With r2SCAN+rVV10, we obtain for amorphous B68Y17P15 oxide (remark: a learned potential made the glass) an ε_∞ of 2.55 and a static dielectric constant (electronic + ionic) of 6.05.

Calculations on Cu on La's site in La3CuSiS7 in P63 with r2SCAN with HSE06 band edges yield an E_ZPL (electron capture, initial charge -1) of 1.64 eV, a Franck–Condon shift for electron capture at charge -1 of 0.30 eV, an average phonon energy for electron capture in charge state -1 of 26 meV, a lower-bound estimate of the Huang–Rhys parameter S for electron trapping in charge state -1 of 11.6, a configuration-coordinate crossing-point barrier for electron capture by the -1 charge state of 1.51 eV and a free-to-bound emission peak (radiative electron capture, initial q = -1) of 1.34 eV.